According to r2SCAN, Pd3Co2 in R-3m, no. 166 has a unit cell volume (hexagonal axes) of 203.2 Å³ and a number of atoms in the cell of 15.
According to rev-vdW-DF2, rhombohedral tungsten disulfide has a unit cell volume (hexagonal axes, 9 atoms) of 162.6 Å³.
At the PET-OMAD-S (machine-learned potential) level, PbGe11 in P3m1, no. 156 shows a unit cell volume of 290.1 Å³, a number of atoms in the cell of 12 and a volume per atom of 24.18 Å³.
According to HSE06, Mg5FeSiO8 in Immm has a unit cell volume (30 atoms) of 291.0 Å³.
At the r2SCAN level, PdIr3Sc4 in P4/mmm, no. 123 shows a unit cell volume of 135.2 Å³ and a number of atoms in the cell of 8.
According to PBE, LiFeSi2 in Cmcm has a unit cell volume (16 atoms) of 215.7 Å³.
At the OFR2 level, ZrTiPd2Si2 in R3m shows a unit cell volume (hexagonal axes) of 314.0 Å³ and a number of formula units Z of 3.
At the MACE-MPA-0 (machine-learned potential) level, AlInO3 in C2/m, no. 12 shows a unit cell volume of 224.9 Å³ and a number of formula units Z of 4.
At the PET-OMat-S (machine-learned potential) level, AlB2PAs2 in Imm2, no. 44 shows a unit cell volume (Z = 2) of 192.7 Å³.
At the PBEsol level, SnMn2V in Fm-3m, no. 225 (remark: doubtful) shows a unit cell volume of 209.7 Å³ and a number of formula units Z of 4.
According to r²SCAN+rVV10, AgPt2IrMo4 in Pmm2, no. 25 has a unit cell volume (Z = 1) of 121.4 Å³.
At the PBEsol level, ZrAgCu in P-6m2 shows a unit cell volume (Z = 1) of 49.30 Å³.
At the r2SCAN level, LiI in P63mc shows a unit cell volume (Z = 2) of 130.8 Å³ and a volume per atom of 32.71 Å³.
According to r²SCAN+D3(BJ), NaHTe in P21/m, no. 11 has a unit cell volume (Z = 2) of 139.1 Å³ and a volume per atom of 23.18 Å³.
According to r²SCAN+SOC, ordered Ba0.5Sr0.5Mg2InGa in Amm2, no. 38 has a unit cell volume of 538.4 Å³ and a number of atoms in the cell of 20.
At the vdW-DF-cx level, cubic cesium lead fluoride shows a unit cell volume (5 atoms) of 115.0 Å³.